DFT results

Formula & Space group & System & Functional & Remark & Formation energy with Fermi level in mid gap [eV] \\
\hline
BiSb7Te12 & C2/m & Bi interstitial (Bi(i)), at the defect's most favorable μ limit & r2SCAN+rVV10 with HSE06 band edges & further charges may be stable & 2.00 \\
Sr2YAg5S6 & C2/m & Sr vacancy (V(Sr)), at the defect's most favorable μ limit & r2SCAN with HSE06 band edges & further charges may be stable & 0.30 \\
CuSbS3 & R-3 & F on S's site, in the growth that favours it most & r2SCAN+rVV10 with HSE06 band edges & further charges may be stable & 0.72 \\
r-boron monosulfide & R-3m & S-site Se (Se(S)), at the defect's most favorable μ limit & r2SCAN+rVV10 with HSE06 band edges & - & 0.08 \\
NaCdAs & Pnma & Cd vacancy (V(Cd)), at the defect's most favorable μ limit & r2SCAN with HSE06 band edges & - & 1.37 \\
Y2TeSe2 & Immm & interstitial Y, in the growth that favours it most & r2SCAN+rVV10 with HSE06 band edges & further charges may be stable & -0.95 \\
MgZn3S4 & P-43m & Mg-site Ni (Ni(Mg)), at the defect's most favorable μ limit & r2SCAN with HSE06 band edges & - & 0.39 \\
La2ZnTiO6 & P21/c & La vacancy, in the growth that favours it most & r2SCAN with HSE06 band edges & further charges may be stable & 0.63 \\
MgZrN2 & R-3m & Mg-site Al (Al(Mg)), at the defect's most favorable μ limit & r2SCAN with HSE06 band edges & further charges may be stable & 0.52 \\
AgCu2PSe4 & I-42m & Cu vacancy (V(Cu)), at the defect's most favorable μ limit & r2SCAN with HSE06 band edges & - & -0.31 \\
BaMg2Sb2 & P-3m1 & Sb-site Te (Te(Sb)), at the defect's most favorable μ limit & r2SCAN+rVV10 with HSE06 band edges & - & 0.04 \\
YP5O14 & C2/c & interstitial Li, in the growth that favours it most & r2SCAN with HSE06 band edges & further charges may be stable & 0.90 \\
beryllium telluride (BeTe) & F-43m & Be-site Mg (Mg(Be)), at the defect's most favorable μ limit & r2SCAN with HSE06 band edges & - & 0.73 \\
orthorhombic dicalcium stannide & - & Ca-site Y (Y(Ca)), growth environment most conducive to this defect, lattice site 4c (0.16, 0.25, 0.57) & r2SCAN with HSE06 band edges & further charges may be stable & 0.17 \\
arsenopyrite-type RuSbTe & P2_1/c & Te-site O (O(Te)), at the defect's most favorable μ limit & r2SCAN with HSE06 band edges & further charges may be stable & 2.77 \\
La3AgO6 & P2/m & antisite Ag on the La sublattice (Ag(La)), 2n site at (0.39, 0.5, 0.23), chemical potentials fixed by the decomposition phases & r2SCAN with HSE06 band edges & further charges may be stable & 1.16 \\
Ga4GeSb2Te & I-42m & N on Ge's site, in the growth that favours it most & r2SCAN+rVV10 with HSE06 band edges & - & 2.60 \\